Computed values

r2SCAN gives Ti4Mn3Ir (Pmmm) a plasma frequency ω_p of 4.36 eV, a v_F,rms of 4.12 ×10⁵ m/s, a bulk resistivity × electron mean free path of 12.3 ×10⁻¹⁶ Ω m², a lowest plasma frequency ω_p of 4.00 eV, a max. plasma freq. of 4.76 eV and a figure of merit ρλ along the optimal transport axis of 9.72 ×10⁻¹⁶ Ω m².

r2SCAN predicts that Cs₂PuO₂(OH)₂ (P1̄) has a hole effective mass along a of 2.9 m₀.

r2SCAN predicts that SrAu4S3 (I4/m) has a heat of formation of -0.61 eV atom⁻¹.

r2SCAN gives the Nb₇Mo(001) surface (P4/mmm) (Nb termination above Nb, Nb, Nb and Mo and, on the other side, Nb termination above Nb, Nb and Mo) a mean surface excess energy per unit area of 2.48 J m⁻² and a mean direction-averaged surface stress (tensile positive) of 0.3 N/m.

HSE06 predicts that As migration by the interstitial mechanism in GeO2 (P3121) (α-quartz, charge -1) has an E_m (along [0 0 1] and possibly other directions) of 1.56 eV.

r2SCAN predicts that Ti₂InSb₃ (P4̄m2) has a rigidity modulus of 51.4 GPa, an E-modulus of 129 GPa, a Poisson's coefficient ν of 0.25, a density ρ of 7.26 g/cm³, a K of 87.0 GPa and a universal anisotropy factor A_U of 0.53.

r2SCAN predicts that LaIr2PdAl4 (R-3m) has a plasma frequency ω_p of 4.22 eV, a v_F,rms of 5.55 ×10⁵ m/s, a bulk resistivity × electron mean free path of 17.8 ×10⁻¹⁶ Ω m², a lowest plasma frequency ω_p of 2.65 eV, a max. plasma freq. of 4.82 eV and a figure of merit ρλ along the optimal transport axis of 14.8 ×10⁻¹⁶ Ω m².

r2SCAN+U gives tungsten dioxide (WO₂) (Fm3̄m) a F_vib including zero-point energy at 50 K of 77 meV per atom, a F_vib including zero-point energy at 100 K of 76 meV per atom, a F_vib including zero-point energy at 200 K of 70 meV per atom, a F_vib including zero-point energy at 298 K of 57 meV per atom, a F_vib including zero-point energy at 600 K of -15 meV per atom and a F_vib including zero-point energy at 1000 K of -166 meV per atom.

PBEsol predicts that LaYScGaC (Pmmm) (periodic 3/3 multilayer) has a DOS within ~0.4 eV of E_F of 0.566 states/eV per atom.

r2SCAN predicts that Ag₂Nb₄O₁₁ (R3c) (remark: elastically unstable) has a C11 of 203 GPa, a C12 of 209 GPa, a C13 of 95.4 GPa, a C33 of 222 GPa, a C44 of 13.4 GPa and a C14 of 14.1 GPa.

HSE06 predicts that the PtNi₂Ga(100) surface (I4̄m2) (film 3.7 angstroms in thickness) has a calculated band gap of 0.00 eV.

r2SCAN+rVV10 gives Ni5Ga2Te4 (P-3m1) a shortest Ni–Ni distance of 2.43 angstrom, a Ni–Ga nearest-neighbor distance of 2.48 angstrom and a Ni–Te nearest-neighbor distance of 2.51 angstrom.

r2SCAN+rVV10 predicts that Cs₂MnVSe₄ (Fddd) has a modulus of the manganese nuclear quadrupole coupling e²Qq/h of 26.6 MHz, a frequency of the uppermost Mn NQR line of 7.96 MHz, an electric field gradient V_zz at V of -6.93 ×10²¹ V/m², a V quadrupolar asymmetry parameter η_Q of 0.02, a modulus of the vanadium nuclear quadrupole coupling e²Qq/h of 8.71 MHz and a frequency of the uppermost V NQR line of 1.87 MHz.

r2SCAN gives the (101̄1) facet of breithauptite (nickel antimonide) (half a plane of Ni termination above Sb) a surface energy per unit area of 1.06 J m⁻².

PBEsol gives MgCdZn2S4 (Cm) (+0.8% biaxial strain in the (001) plane) a low-frequency dielectric constant of 8.7.

r2SCAN+rVV10 shifted to the HSE06 gap predicts that Mg2Ga2Se5 (P-3m1) has an ordinary refractive index at 589 nm of 2.63 and a refractive index along the c axis at 589 nm of 2.91.

r2SCAN predicts that gadolinium borate (GdBO₃) (C2/c) has a F_vib including zero-point energy at 50 K of 92 meV per atom, a F_vib including zero-point energy at 100 K of 91 meV per atom, a F_vib including zero-point energy at 200 K of 84 meV per atom, a F_vib including zero-point energy at 298 K of 71 meV per atom, a F_vib including zero-point energy at 600 K of 2 meV per atom and a F_vib including zero-point energy at 1000 K of -143 meV per atom.

r2SCAN+rVV10 gives CsK₃Cu₂As₂ (Pm) a calculated band gap of 1.07 eV.

r2SCAN predicts that Hf₄TiN₄ (I4/m) has a magnetic moment on the titanium atom of 0.17 μB.

r2SCAN+rVV10 with HSE06 band edges predicts that substitutional niobium on the thorium site in thorium nitride iodide (ThNI) (P4/nmm) (under the most favorable growth conditions for the defect) has a formation energy (E_F = E_g/2) of 1.77 eV.

r2SCAN+D3(BJ) gives Pt2Se3Te (P3m1) (-2% uniaxial strain along [1-100]) a mean transverse strain ε_trans of 1.127 %.

r2SCAN with HSE06 band edges predicts that interstitial hydrogen in ZnMo₂O₇ (P2₁) has a number of unpaired spins in charge state +1 of 0.00 and a number of unpaired spins in charge state 0 of 1.

r2SCAN predicts that DyCo₄B (P6/mmm) has a mean atoms-in-molecules (AIM) charge on Dy of 1.55 e, a mean atoms-in-molecules (AIM) charge on Co of -0.26 e and a mean atoms-in-molecules (AIM) charge on B of -0.51 e.

r2SCAN+rVV10 predicts that germanium arsenide (GeAs) (R3m) has a heat of formation of -0.04 eV atom⁻¹.

Measurements on NbSi2 (P6222) find a work function of 4.2 eV. r2SCAN gives the C40 niobium disilicide(101̄1) surface (half a plane of Si termination above Si) a vacuum work function of 4.68 eV.

r2SCAN predicts that Sc₁₀Ge₃Te₃ (P6̄2m) has a mean atoms-in-molecules (AIM) charge on Sc of 1.25 e, a mean atoms-in-molecules (AIM) charge on Ge of -2.28 e and a mean atoms-in-molecules (AIM) charge on Te of -1.88 e.

r2SCAN gives α-cristobalite silica (P4₁2₁2) (at 300 kelvin) a median group velocity of heat-carrying phonons of 4.2 km/s.

r2SCAN predicts that Cr3Co2N (P4132) has an avg. Bader vol. (Cr) of 9.9 Å^3, an avg. Bader vol. (Co) of 13.1 Å^3 and an avg. Bader vol. (N) of 9.1 Å^3.

r2SCAN predicts that Ba₂Ag₄ZnIn₃ (P4̄m2) has a N(E_F) of 0.69 per eV per atom.

vdW-DF-cx predicts that Pt₇Cu₄ (P1̄) has a DOS within ~0.4 eV of E_F of 0.892 states/eV per atom.

r2SCAN predicts that In2AlGa2P4As (Cm) has an electron band mass of 0.12 m₀.

r2SCAN+rVV10 predicts that GaHf4Se8 (R-3m) has a density of states at the Fermi energy including spin-orbit interaction of 0.31 per eV per atom.